rhombohedral Ca3FeRhO6 (R-3c)
functional: HSE06
volume of the unit cell (hexagonal axes): 779.5 Å³
number of formula units Z: 6
volume per atom: 11.81 Å³

tetragonal Cd3Zn2S5 (I-4m2)
functional: r2SCAN
volume of the unit cell: 458.2 Å³
number of formula units Z: 2